With r2SCAN+rVV10, we obtain for C12H9Br3N2Zn (P-1) a number of electrons in occupied 2p states per N atom of 3.6, an occupied N 2p band centre relative to the VBM of -4.92 eV, a number of electrons in occupied 1s states per H atom of 0.7, an occupied H 1s band centre relative to the VBM of -5.94 eV, a number of electrons in occupied 3d states per Zn atom of 10 and an occupied Zn 3d band centre relative to the VBM of -5.31 eV.

With r2SCAN+rVV10, we obtain for C4H16B2N2 (P-1) a number of electrons in occupied 2p states per N atom of 3.5 and an occupied N 2p band centre relative to the VBM of -4.65 eV.

Calculations on ZrTiBi (I4/mmm) with DFT (r2SCAN) yield a number of electrons in occupied 6p states per Bi atom of 3.7 and a normalized first moment of the occupied Bi 6p projected density of states about E_F of -3.90 eV.

Calculations on Sr4Sn5Ge2 (P2/m) with DFT (r2SCAN) yield a number of electrons in occupied 4p states per Ge atom of 3.3 and a normalized first moment of the occupied Ge 4p projected density of states about E_F of -2.89 eV.

With DFT (r2SCAN), we obtain for FeIr5 (P-62m) a number of electrons in occupied 3d states per Fe atom of 6.5, a normalized first moment of the occupied Fe 3d projected density of states about E_F of -3.52 eV, a number of electrons in occupied 5d states per Ir atom of 7.9 and a normalized first moment of the occupied Ir 5d projected density of states about E_F of -3.96 eV.

With DFT (r2SCAN), we obtain for YAgS2 (Pnma) a number of electrons in occupied 4d states per Ag atom of 9.8, an occupied Ag 4d band centre relative to the VBM of -3.19 eV, a number of electrons in occupied 4d states per Y atom of 1.7, a number of electrons in occupied 3p states per S atom of 4.9 and an occupied S 3p band centre relative to the VBM of -2.38 eV.

With DFT (r2SCAN), we obtain for Ca3Ni4In2 (C2/m) a number of electrons in occupied 3d states per Ni atom of 9.0, a normalized first moment of the occupied Ni 3d projected density of states about E_F of -1.51 eV, a number of electrons in occupied 5s states per In atom of 1.5, a normalized first moment of the occupied In 5s projected density of states about E_F of -6.07 eV, a number of electrons in occupied 5p states per In atom of 2.9 and a normalized first moment of the occupied In 5p projected density of states about E_F of -2.49 eV.

With DFT (r2SCAN), we obtain for Ca3Mg2Zn (P4/mmm) a number of electrons in occupied 3d states per Zn atom of 10 and a normalized first moment of the occupied Zn 3d projected density of states about E_F of -7.11 eV.

With r2SCAN+rVV10, we obtain for Te2O3F2 (P-1) a number of electrons in occupied 5s states per Te atom of 1.5, an occupied Te 5s band centre relative to the VBM of -8.04 eV, a number of electrons in occupied 5p states per Te atom of 1.7, an occupied Te 5p band centre relative to the VBM of -4.38 eV, a number of electrons in occupied 2p states per O atom of 5.0 and an occupied O 2p band centre relative to the VBM of -2.74 eV.

With r2SCAN+rVV10, we obtain for C6O3N6 (P6_3/m) a number of electrons in occupied 2p states per C atom of 2.4, an occupied C 2p band centre relative to the VBM of -5.63 eV, a number of electrons in occupied 2p states per O atom of 4.6, an occupied O 2p band centre relative to the VBM of -2.73 eV, a number of electrons in occupied 2p states per N atom of 2.8 and an occupied N 2p band centre relative to the VBM of -6.43 eV.

Calculations on Sr2PdPt3Ge4 (P-4m2) with DFT (r2SCAN) yield a number of electrons in occupied 4p states per Ge atom of 3.0 and a normalized first moment of the occupied Ge 4p projected density of states about E_F of -3.51 eV.

Calculations on CaAl2As2O7 (R32) with DFT (r2SCAN) yield a number of electrons in occupied 2p states per O atom of 5.1 and an occupied O 2p band centre relative to the VBM of -2.91 eV.

With DFT (r2SCAN), we obtain for NbVCo2Si2 (Pm) a number of electrons in occupied 4d states per Nb atom of 4.3, an occupied Nb 4d band centre relative to the VBM of -2.39 eV, a number of electrons in occupied 3d states per V atom of 3.9, an occupied V 3d band centre relative to the VBM of -1.61 eV, a number of electrons in occupied 3d states per Co atom of 7.9 and an occupied Co 3d band centre relative to the VBM of -1.91 eV.

Calculations on NaHg2IO6 (R-3) with DFT (r2SCAN) yield a number of electrons in occupied 5d states per Hg atom of 9.9, an occupied Hg 5d band centre relative to the VBM of -4.87 eV, a number of electrons in occupied 5p states per I atom of 1.4, an occupied I 5p band centre relative to the VBM of -6.25 eV, a number of electrons in occupied 2p states per O atom of 5.0 and an occupied O 2p band centre relative to the VBM of -2.51 eV.

Calculations on BaCu2In5 (Immm) with DFT (r2SCAN) yield a number of electrons in occupied 5p states per In atom of 2.3 and a normalized first moment of the occupied In 5p projected density of states about E_F of -3.19 eV.

With r2SCAN+U, we obtain for BaCr(PO4)2 (P-3) a number of electrons in occupied 2p states per O atom of 5.0 and an occupied O 2p band centre relative to the VBM of -3.03 eV.

Calculations on Y2Ni3Ge2 (C2/m) with DFT (r2SCAN) yield a number of electrons in occupied 4d states per Y atom of 2.2, a normalized first moment of the occupied Y 4d projected density of states about E_F of -2.33 eV, a number of electrons in occupied 3d states per Ni atom of 8.9, a normalized first moment of the occupied Ni 3d projected density of states about E_F of -1.81 eV, a number of electrons in occupied 4s states per Ge atom of 1.4 and a normalized first moment of the occupied Ge 4s projected density of states about E_F of -9.15 eV.

Calculations on C14H13Cl2NO3 (P-1) with r2SCAN+rVV10 yield a number of electrons in occupied 2p states per N atom of 3.2, an occupied N 2p band centre relative to the VBM of -3.65 eV, a number of electrons in occupied 3p states per Cl atom of 5.1 and an occupied Cl 3p band centre relative to the VBM of -3.71 eV.

Calculations on Nb6GaGe (Pm-3) with DFT (r2SCAN) yield a number of electrons in occupied 4s states per Ge atom of 1.2, a normalized first moment of the occupied Ge 4s projected density of states about E_F of -9.34 eV, a number of electrons in occupied 4p states per Ge atom of 2.9 and a normalized first moment of the occupied Ge 4p projected density of states about E_F of -3.39 eV.

Calculations on Ag3Zn2Ga2 (C2/m) with DFT (r2SCAN) yield a number of electrons in occupied 4d states per Ag atom of 9.8, a normalized first moment of the occupied Ag 4d projected density of states about E_F of -5.32 eV, a number of electrons in occupied 3d states per Zn atom of 10, a normalized first moment of the occupied Zn 3d projected density of states about E_F of -7.78 eV, a number of electrons in occupied 4s states per Ga atom of 1.4 and a normalized first moment of the occupied Ga 4s projected density of states about E_F of -6.12 eV.

Calculations on Fe2MnSb (Fm-3m) with DFT (r2SCAN) yield a number of electrons in occupied 3d states per Fe atom of 7.0, a normalized first moment of the occupied Fe 3d projected density of states about E_F of -2.28 eV, a number of electrons in occupied 3d states per Mn atom of 5.8, a normalized first moment of the occupied Mn 3d projected density of states about E_F of -2.65 eV, a number of electrons in occupied 5s states per Sb atom of 1.5 and a normalized first moment of the occupied Sb 5s projected density of states about E_F of -11.24 eV.

Calculations on ordered Ba0.25Ca0.75 (Fm-3m) with DFT (r2SCAN) yield a number of electrons in occupied 5p states per Ba atom of 6.0 and a normalized first moment of the occupied Ba 5p projected density of states about E_F of -14.36 eV.

With DFT (r2SCAN), we obtain for V3CoIr6 (P2_1/m) a number of electrons in occupied 3d states per V atom of 3.9, a normalized first moment of the occupied V 3d projected density of states about E_F of -2.35 eV, a number of electrons in occupied 3d states per Co atom of 7.7, a normalized first moment of the occupied Co 3d projected density of states about E_F of -2.64 eV, a number of electrons in occupied 5d states per Ir atom of 7.9 and a normalized first moment of the occupied Ir 5d projected density of states about E_F of -3.74 eV.

With DFT (r2SCAN), we obtain for ScMgGa3 (Cmcm) a number of electrons in occupied 3d states per Sc atom of 2.0, a normalized first moment of the occupied Sc 3d projected density of states about E_F of -1.95 eV, a number of electrons in occupied 4s states per Ga atom of 1.1, a normalized first moment of the occupied Ga 4s projected density of states about E_F of -7.19 eV, a number of electrons in occupied 4p states per Ga atom of 2.5 and a normalized first moment of the occupied Ga 4p projected density of states about E_F of -3.56 eV.